First-principles data

compound	space group	functional	net magnetization μ₀M with unconstrained spin directions [T]	EFM − E_min (minimum over collinear and non-collinear orders) [meV per magnetic atom]
Ge4 Li8 Mn3 O15	Cm, monoclinic	r2SCAN+U	0.00	172